First-principles data

r²SCAN with HSE06 band edges run on BaSr4Au2O8 (I4/mmm), Au vacancy finished: (1−/2−) charge transition level above the VBM = 1.59 eV, (1−/2−) charge transition level below the CBM = 1.42 eV, (2−/3−) charge transition level above the VBM = 2.07 eV, (2−/3−) charge transition level below the CBM = 0.94 eV
HSE06 run on monoclinic LaTaO4, Zr-on-La substitution (remark: further charges may be stable) finished: (2+/1+) charge transition level above the VBM = 0.86 eV, (2+/1+) charge transition level below the CBM = 4.17 eV
r²SCAN with HSE06 band edges run on CdGeN2 (I-42d), antisite Ge on the Cd sublattice (remark: further charges may be stable) finished: (2+/1+) charge transition level above the VBM = 1.96 eV, (2+/1+) charge transition level below the CBM = 0.06 eV, (1+/0) charge transition level above the VBM = 2.01 eV, (1+/0) charge transition level below the CBM = 0.02 eV
HSE06 run on non-crystalline In2O3, Ru-on-In substitution, arithmetic mean over sites (remark: this method failed its lab check; a learned potential made the glass; only 3 of 6 sites gave a value; often metastable) finished: (0/1−) charge transition level above the VBM = 3.28 eV, (0/1−) charge transition level below the CBM = -1.08 eV, (1+/1−) charge transition level above the VBM = 2.98 eV, (1+/1−) charge transition level below the CBM = -0.78 eV
r²SCAN with HSE06 band edges run on B4C (Cm), P-on-C substitution, Wyckoff site 2a, x = 0.2, y = 0, z = 0.99 finished: (1+/1−) charge transition level above the VBM = 3.08 eV, (1+/1−) charge transition level below the CBM = 0.72 eV
DD-RSH-CAM run on Zn2TiO4 (P4322), Nb on Ti's site (remark: further charges may be stable) finished: (1+/0) charge transition level above the VBM = 4.44 eV, (1+/0) charge transition level below the CBM = 1.19 eV
r²SCAN+rVV10 with HSE06 band edges run on Li2In2SiSe6 (Cc), antisite Li on the In sublattice, Wyckoff site 4a, x = 0.34, y = 0.07, z = 0.01 (remark: further charges may be stable) finished: (1−/2−) charge transition level above the VBM = 1.14 eV, (1−/2−) charge transition level below the CBM = 1.32 eV
DD-RSH-CAM run on W3Se4S2 (P-6m2), F-on-S substitution (remark: The perfect crystal gains by a distortion that a defect or a carrier set off in another calculation, so it is probably unstable at 0 K, and these numbers are for the undistorted form) finished: (1+/0) charge transition level above the VBM = 0.30 eV, (1+/0) charge transition level below the CBM = 0.87 eV
r2SCAN run on monoclinic ZrO2, Al-on-Zr substitution neighboring a N-on-O substitution (remark: Al_Zr–N_O(+4) has rearranged away from the named sites) finished: (4+/3+) charge transition level above the VBM = 0.37 eV
DD-RSH-CAM run on SrLaMgTaO6 (Pc), O-site vacancy, Wyckoff site 2a, x = 0.0, y = 0.48, z = 0.79 finished: (1−/2−) charge transition level above the VBM = 6.86 eV
DD-RSH-CAM run on Al2Si2O7 (C2/c), interstitial H finished: (1+/1−) charge transition level above the VBM = 6.94 eV, (1+/1−) charge transition level below the CBM = 2.75 eV
r²SCAN with HSE06 band edges run on BaLa2ZnS5 (I4/mcm), F on S's site, site 4c at 0 0 0 finished: (1+/0) charge transition level above the VBM = 2.32 eV, (1+/0) charge transition level below the CBM = 0.02 eV
r²SCAN with HSE06 band edges run on SrSc2S4 (Pnma), Sc-site vacancy, Wyckoff 4c, x = 0.06, y = 0.25, z = 0.39 (remark: further charges may be stable) finished: (3+/1+) charge transition level above the VBM = 0.12 eV, (3+/1+) charge transition level below the CBM = 2.21 eV, (1+/1−) charge transition level above the VBM = 0.70 eV, (1+/1−) charge transition level below the CBM = 1.63 eV, (1−/3−) charge transition level above the VBM = 1.03 eV, (1−/3−) charge transition level below the CBM = 1.30 eV
DD-RSH-CAM run on Ca3Si8P14 (P2_1/c), S-on-P substitution, crystallographic site 4e, x/a = 0.41, y/b = 0.1, z/c = 0.29 (remark: further charges may be stable) finished: (1+/1−) charge transition level above the VBM = 1.10 eV, (1+/1−) charge transition level below the CBM = 0.46 eV
r²SCAN with HSE06 band edges run on rhombohedral AgBiSe2, F-on-Se substitution finished: (1+/0) charge transition level above the VBM = 0.72 eV, (1+/0) charge transition level below the CBM = 0.00 eV
DD-RSH-CAM run on 2H-WSe2 (P6_3/mmc), interstitial Cl finished: (1+/1−) charge transition level above the VBM = 0.30 eV, (1+/1−) charge transition level below the CBM = 1.22 eV
r²SCAN with HSE06 band edges run on LiNbO3-type MgTiO3 (R3c), Co on Mg's site (remark: further charges may be stable) finished: (3+/2+) charge transition level above the VBM = 0.79 eV, (3+/2+) charge transition level below the CBM = 4.32 eV, (2+/1+) charge transition level above the VBM = 1.42 eV, (2+/1+) charge transition level below the CBM = 3.69 eV, (1+/0) charge transition level above the VBM = 2.54 eV, (1+/0) charge transition level below the CBM = 2.57 eV
r²SCAN with HSE06 band edges run on Li3SbO4 (P2/c), Li on Sb's site finished: (1+/0) charge transition level above the VBM = 1.21 eV, (1+/0) charge transition level below the CBM = 3.94 eV, (0/1−) charge transition level above the VBM = 1.68 eV, (0/1−) charge transition level below the CBM = 3.46 eV, (1−/2−) charge transition level above the VBM = 2.55 eV, (1−/2−) charge transition level below the CBM = 2.60 eV
r2SCAN run on non-crystalline HfO2, Mn-on-Hf substitution, arithmetic mean over sites (remark: the same calculation in HSE06 failed its lab check; a learned potential made the glass) finished: (1+/0) charge transition level above the VBM = 0.32 eV, (0/1−) charge transition level above the VBM = 1.51 eV, (1−/2−) charge transition level above the VBM = 2.42 eV
HSE06 run on Lu2SiO5 (P21/c), Zr on Lu's site, site 4e at 0.36 0.14 0.01 finished: (1+/0) charge transition level above the VBM = 5.08 eV, (1+/0) charge transition level below the CBM = 1.27 eV
r2SCAN run on sapphire (Al2O3), Zn-on-Al substitution neighboring a Zr-on-Al substitution (remark: Zn_Al–Zr_Al(-3) has rearranged away from the named sites; some electrons of Zn_Al–Zr_Al(-3) may be the host's own) finished: (1−/3−) charge transition level above the VBM = 7.06 eV
HSE06 run on non-crystalline Al2SiO5, F-on-O substitution, arithmetic mean over sites (remark: this method failed its lab check; a learned potential made the glass; HSE06 spreads holes too much in silica; the carrier often lies away from the defect) finished: (1+/0) charge transition level above the VBM = 4.76 eV, (1+/0) charge transition level below the CBM = 0.98 eV
DD-RSH-CAM run on Ga2AlSb3 (I-4m2), Mg-on-Al substitution finished: (0/1−) charge transition level above the VBM = 0.02 eV, (0/1−) charge transition level below the CBM = 1.26 eV
PBE0 run on beta-Ga2O3 (C2/m), Ge-on-Ga substitution neighboring a Ga-site vacancy (remark: the host may rearrange around Ge_Ga–v_Ga(+1)) finished: (1+/0) charge transition level above the VBM = 1.04 eV
r²SCAN+rVV10 with HSE06 band edges run on ordered CdTe0.75S0.25 (Pmm2), antisite Te on the Cd sublattice, Wyckoff site 1a, x = 0, y = 0, z = 0 finished: (2+/1+) charge transition level above the VBM = 0.21 eV, (2+/1+) charge transition level below the CBM = 1.14 eV, (1+/0) charge transition level above the VBM = 0.56 eV, (1+/0) charge transition level below the CBM = 0.79 eV, (0/1−) charge transition level above the VBM = 1.25 eV, (0/1−) charge transition level below the CBM = 0.10 eV
r²SCAN with HSE06 band edges run on La2ScAlO6 (P2_1/c), O-site vacancy, crystallographic site 4e, x/a = 0.19, y/b = 0.01, z/c = 0.26 finished: (2+/1+) charge transition level above the VBM = 3.25 eV, (2+/1+) charge transition level below the CBM = 2.66 eV, (1+/0) charge transition level above the VBM = 4.09 eV, (1+/0) charge transition level below the CBM = 1.82 eV, (0/1−) charge transition level above the VBM = 5.45 eV, (0/1−) charge transition level below the CBM = 0.46 eV
HSE06 run on Dy2OS2 (P2_1/c), antisite O on the S sublattice, crystallographic site 4e, x/a = 0.18, y/b = 0.63, z/c = 0.58 (remark: 4f levels left out) finished: (1+/0) charge transition level above the VBM = 0.10 eV, (1+/0) charge transition level below the CBM = 3.44 eV
r2SCAN run on non-crystalline Ta2O5, As-on-Ta substitution, arithmetic mean over sites (remark: the same calculation in HSE06 failed its lab check; a learned potential made the glass) finished: (1+/0) charge transition level above the VBM = 0.30 eV, (0/1−) charge transition level above the VBM = 2.84 eV, (1−/2−) charge transition level above the VBM = 1.43 eV, (0/2−) charge transition level above the VBM = 2.13 eV
HSE06 run on Zn2SeS (P-4m2), interstitial H finished: (1+/1−) charge transition level above the VBM = 1.90 eV, (1+/1−) charge transition level below the CBM = 0.86 eV
r²SCAN with HSE06 band edges run on majindeite (Mg2Mo3O8), Li-on-Mg substitution, on the 2b lattice site, (x, y, z) = (1/3, 2/3, 0) (remark: further charges may be stable) finished: (0/1−) charge transition level above the VBM = 1.06 eV, (0/1−) charge transition level below the CBM = 1.92 eV
r2SCAN run on zinc-blende GaP (F-43m), Zn on Ga's site next to a vacancy of Ga (remark: Zn_Ga–v_Ga(-1) can rearrange into a lower defect; the host may rearrange around Zn_Ga–v_Ga(-1); the host may rearrange around Zn_Ga–v_Ga(-2); Zn_Ga–v_Ga can rearrange into a lower defect) finished: (1−/2−) charge transition level above the VBM = 0.57 eV
HSE06 run on low-temperature Ag7PS6 argyrodite, S-site vacancy, Wyckoff site 4a, x = 0.97, y = 0.97, z = 0.97 finished: (2+/0) charge transition level above the VBM = 0.80 eV, (2+/0) charge transition level below the CBM = 1.16 eV